First-principles data

When Ga2Al2N3As (space group P3m1) is calculated with LDA, the conventional cell volume (Z = 1) is 103.8 Å³.
We ran r²SCAN on AuCu3-type YSn3 and found that its conventional cell volume (Z = 1) is 103.6 Å³ and its volume per atom is 25.89 Å³.
When Pt2Si (space group Fm-3m) is calculated with r²SCAN, the conventional cell volume (12 atoms) is 185.3 Å³ and the volume per atom is 15.44 Å³.
We ran GGA-PBEsol on ordered Si0.5Sn0.5 (space group Pmma) and found that its conventional cell volume (4 atoms) is 106.8 Å³.
When Pt7Zn2 (space group P-31m) is calculated with SOGGA11, the conventional cell volume is 134.5 Å³ and the number of formula units Z is 1.
We ran r²SCAN+rVV10 on Cu5TeCl3 (space group R3m) and found that its conventional cell volume (hexagonal axes, 27 atoms) is 526.8 Å³.
We ran GGA-PBE on ordered GaSb0.75P0.25 (space group P-43m) and found that its conventional cell volume is 221.0 Å³ and its number of atoms in the cell is 8.
We ran r²SCAN on Tb2Sn2O7 (space group Fd-3m) and found that its conventional cell volume is 1130 Å³ and its number of atoms in the cell is 88.
We ran vdW-DF-C09 on C6H9InF3NO (space group P21/c) and found that its conventional cell volume is 812.8 Å³ and its number of atoms in the cell is 84.
When GeWO4 (space group P213) is calculated with r²SCANh, the conventional cell volume is 387.4 Å³, the number of atoms in the cell is 24 and the volume per atom is 16.14 Å³.
We ran r²SCAN+rVV10 on Zr2CO2 (space group R-3m) and found that its conventional cell volume (hexagonal axes, Z = 3) is 217.9 Å³ and its volume per atom is 14.53 Å³.
We ran GGA-PBEsol on Pt4Ni5 (space group I4/mmm) and found that its conventional cell volume is 226.4 Å³, its number of formula units Z is 2 and its volume per atom is 12.58 Å³.
When W3MoS7Se (space group P3m1) is calculated with optB88-vdW, the conventional cell volume is 225.9 Å³ and the number of formula units Z is 1.
We ran r²SCAN on YGa3Si (space group C2/m) and found that its conventional cell volume is 388.0 Å³, its number of formula units Z is 4 and its volume per atom is 19.40 Å³.
We ran PET-OMAD-S (machine-learned potential) on Bi2Ga2AlSb5 (space group R3m) and found that its conventional cell volume (hexagonal axes) is 1004 Å³ and its number of formula units Z is 3.
We ran GGA-PBEsol on PtIrGeSi (space group Pm) and found that its conventional cell volume (8 atoms) is 120.9 Å³.
When BaSrPbRuO6 (space group F-43m) is calculated with r²SCAN+rVV10 (remark: not the ground state), the conventional cell volume (40 atoms) is 578.6 Å³.
We ran r²SCAN+rVV10 on BaMg2Sb2 (space group P-3m1) and found that its conventional cell volume (Z = 1) is 160.7 Å³.
When As (space group Pm-3m) is calculated with LDA, the conventional cell volume (1 atom) is 19.17 Å³.
We ran r²SCAN+U on Rb3TlPu2O9 (space group P-3m1) and found that its conventional cell volume (Z = 1) is 256.2 Å³.
When K4IrAgSn9 (space group Fmm2) is calculated with r²SCAN+rVV10, the conventional cell volume (Z = 4) is 2077 Å³.
We ran r²SCAN+rVV10 on C10H8CaF4O6 (space group C2/c) and found that its conventional cell volume (Z = 4) is 1365 Å³.
When La2YGa6 (space group R-3m) is calculated with r²SCAN, the conventional cell volume (hexagonal axes, Z = 3) is 618.7 Å³.
When Sc2HfCu (space group P4/mmm) is calculated with OFR2, the conventional cell volume (Z = 1) is 78.55 Å³.